Task: estimate the r²SCAN result for trigonal BiSrSbO₆ (P3̄1c, no. 163) (remark: without LO-TO splitting).
Answer: top optical phonon 644 cm⁻¹

Q: What does r2SCAN+rVV10 give for trigonal Pd₂MnO₆ (P3̄1m, no. 162) (remark: without LO-TO splitting)?
A: The top optical phonon is 599 cm⁻¹.